Computed values

Task: estimate the r2SCAN+U result for rhombohedral In6PuO12 (R-3, no. 148).
Answer: NN Pu–O separation 2.07 angstrom and NN In–O separation 2.10 angstrom

Task: estimate the r2SCAN+D4 result for orthorhombic MgGa2O4 (Cmcm, no. 63).
Answer: lowest optical-branch frequency at the BZ center (negative for an imaginary mode) 56.83 cm⁻¹, orientationally averaged electronic relative permittivity εr,∞ 3.784 and polarization-averaged long-wavelength refractive index 1.945
Experimentally, MgGa2O4 (spinel, Fd-3m) has a refractive index of 1.88 (single crystal, at 600 nm, ellipsometry).

Q: What does MACE-MPA-0 (machine-learned potential) give for tetragonal HfCo8 (I4/mmm, no. 139)?
A: The elastic modulus C44 is 109.2 GPa, the Hill-averaged Poisson ratio is 0.296, the polycrystalline longitudinal sound velocity is 5.337 km s⁻¹, the shear sound speed (polycrystalline) is 2.874 km s⁻¹ and the Debye temperature from elastic constants is 418.4 K.

Q: What does DFT-r2SCAN give for BaGd2PtO5 (P4/mbm) (at 600 K)?
A: The phonon frequency at which cumulative κ_lat reaches 50% of the total is 65 cm⁻¹ and the phonon frequency at which cumulative κ_lat reaches 90% of the total is 386 cm⁻¹.

Q: What does r2SCAN+SOC give for holes in monoclinic Cu2In2SiS6 (Cc, no. 9) (remark: The undoped crystal's own electrons and holes change the coefficient by 10 μV/K or more up to 10¹⁸ per cm³ at 600 K and up to 10¹⁹ at 900 K, and the second set's often at heavier doping and lower temperature too. Those values, of which some even have their sign reversed, hang on the gap, and on giving electrons and holes the same relaxation time. r2SCAN usually makes a gap too narrow. HSE06 gives these bands a gap of 1.69 eV)?
A: The thermopower at 900 K for a doping level of 1e+18 cm⁻³ is -314 uV/K, the thermopower at 900 K for a doping level of 1e+19 cm⁻³ is 448 uV/K, the thermopower at 900 K for a doping level of 1e+20 cm⁻³ is 385 uV/K and the thermopower at 900 K for a doping level of 1e+21 cm⁻³ is 195 uV/K.

Q: What does DFT-r2SCAN give for TbMoB4 (Pbam)?
A: The average volume per atom is 10.6 Å³ per atom.

Q: What does DFT-r2SCAN give for Ba2Ag2Au4Al (I4/mmm)?
A: The Vzz(Al) is 0.75 ×10²¹ V/m², the η of the EFG at Al is 0.00, the magnitude of the Al quadrupole coupling constant is 2.67 MHz and the highest NQR transition frequency for Al is 0.800 MHz.

Q: What does r2SCAN+rVV10 give for monoclinic BaP3 (C2/m, no. 12)?
A: The vibrational free energy F_vib at T = 50 K is 41 meV/atom, the vibrational free energy F_vib at T = 100 K is 38 meV/atom, the vibrational free energy F_vib at T = 200 K is 21 meV/atom, the vibrational free energy F_vib at T = 298 K is -6 meV/atom, the vibrational free energy F_vib at T = 600 K is -127 meV/atom and the vibrational free energy F_vib at T = 1000 K is -347 meV/atom.

Q: What does DFT-r2SCAN give for tetragonal ordered Ba0.2Ca0.8Pd (P4/mmm, no. 123)?
A: The average volume per atom is 22.8 Å³ per atom.

Task: estimate the DFT-PBEsol result for hexagonal Na3Ca3AsSb2 (P-62m, no. 189).
Answer: Debye temperature from elastic constants 298.7 K

Task: estimate the DFT-r2SCAN result for Ca3Pd2Pt7 (R-3m).
Answer: average interband ε₂ between 800 and 2500 nm 47

Q: What does DFT-r2SCAN give for tetragonal TaNi3Zn2 (P4/mmm, no. 123)?
A: The density of states at the Fermi energy including spin-orbit interaction is 0.52 per eV per atom and the spin-orbit-corrected cohesive energy E_coh is 4.26 eV per atom.

Task: estimate the DFT-HSE06 result for gallium on the tantalum site (GaTa) in a-Ta28.57O71.43 (at.%) (remark: this method missed its lab check; a learned potential made the glass; only 3 of 6 sites gave a value).
Answer: standard deviation of the vertical -4 → -3 trap level above the valence band edge, taken over sites 0.15 eV

Q: What does r2SCAN+U+rVV10 give for hohmannite (Fe2O(SO4)2·8H2O) (P-1)?
A: The B/G is 2.27, the longitudinal sound velocity is 4.90 km s⁻¹, the transverse acoustic velocity is 2.58 km s⁻¹, the mean sound velocity vm is 2.89 km s⁻¹, the Debye temp. is 415 K and the glass limit of κ_lat is 1.3 W/mK.

Q: What does DFT-HSE06 give for tin on the gallium site adjacent to tungsten on the indium site (SnGa–WIn) in monoclinic InGaZnO4 (P2/m, no. 10) (an ordered alloy) (remark: Sn_Ga–W_In(+4) can rearrange into a lower defect; Sn_Ga–W_In(+4) may not be converged)?
A: The magnetic moment (q = +4) is 0 μ_B.

Q: What does DFT-r2SCAN give for orthorhombic MgZr2O5 (Cmcm, no. 63)?
A: The energy separation between the two highest valence bands is 0.05 eV.

Task: estimate the DFT-PBEsol result for hexagonal SrMg3Ag2 (P6/mmm, no. 191).
Answer: enthalpy of formation -0.20 eV per atom

Task: estimate the PET-MAD-S 1.6 (machine-learned potential) result for orthorhombic Tl3GaAlSb5 (Imm2, no. 44).
Answer: bulk modulus K 44 GPa

Q: What does DFT-HSE06 give for HP-clinoenstatite MgSiO3 (-2.25% biaxial strain in the (001) plane)?
A: The theoretical minimum direct band gap is 6.867 eV, the strain energy per atom is 7.436 meV/atom and the average in-plane stress (σxx + σyy)/2 (tensile > 0) is -5.554 GPa.
Measurements on unstrained MgSiO3 (enstatite, Pbca) find a band gap of 8.8 eV (300 K, normal-incidence specular reflectance).

Task: estimate the r2SCAN+rVV10 result for monoclinic HgSn2Bi2 (C2/m, no. 12) (remark: metallic, and in good metals electrons carry most of the heat).
Answer: B/G 2.79, longitudinal sound velocity 2.69 km s⁻¹, transverse acoustic velocity 1.32 km s⁻¹, mean sound velocity vm 1.49 km s⁻¹, Debye temp. 145 K and glass limit of κ_lat 0.32 W/mK

Q: What does DFT-r2SCAN give for orthorhombic La3Ag2Zn2 (Immm, no. 71)?
A: The real part of the dielectric constant at a wavelength of 633 nm is -13 and the imaginary part of the dielectric function at 633 nm is 14.

Q: What does r2SCAN+rVV10 give for Pm-3m Ti3AlC(100) on Pnma YF3(010)?
A: The minimum interfacial distance is 2.11 angstrom and the interface dipole is 0.355 eV.

Q: What does DFT-r2SCAN give for Ni8SbAs2 (C2/m)?
A: The orbital-resolved DOS at EF for Ni 3d (eV⁻¹ per Ni atom) is 0.47, the orbital-resolved DOS at EF for Sb 5s (eV⁻¹ per Sb atom) is 0.043, the orbital-resolved DOS at EF for Sb 5p (eV⁻¹ per Sb atom) is 0.27, the orbital-resolved DOS at EF for As 4s (eV⁻¹ per As atom) is 0.031 and the orbital-resolved DOS at EF for As 4p (eV⁻¹ per As atom) is 0.20.

Q: What does DFT-HSE06 give for tetragonal SrAgSi3 (I4mm, no. 107)?
A: The average volume per atom is 19.8 Å³ per atom.